Simulation summary

Formula; Space group; Method; Result
monoclinic NpLa2Rb2S6; #12; r2SCAN+rVV10; "volume of the conventional unit cell 702.9 Å³; number of formula units Z 2; volume per atom 31.95 Å³"
rhombohedral Sc2Pb2STe4; #160; r2SCAN+rVV10; volume of the conventional unit cell (hexagonal axes, Z = 3) 834.9 Å³
CaCdC2O6; R-3; DFT (PBEsol); volume of the conventional unit cell (hexagonal axes, Z = 3) 355.1 Å³
zinc-blende GaAs; F-43m; r2SCAN, at 300 K with vibrations; volume of the conventional unit cell (Z = 4) 183.2 Å³
tetragonal NbLuO4; #141; r2SCAN meta-GGA; volume of the conventional unit cell (Z = 4) 336.5 Å³
rhombohedral TaLaBa2O6; #148; MACE-MPA-0+D3(BJ) (machine-learned potential); volume of the conventional unit cell (hexagonal axes, 30 atoms) 489.7 Å³
trigonal VAl2S4; #164; r2SCAN+rVV10; "volume of the conventional unit cell 139.7 Å³; number of formula units Z 1"
trigonal Zn4Pb3CdSe8; #156; CAM-B3LYP+SOC; volume of the conventional unit cell (Z = 1) 469.5 Å³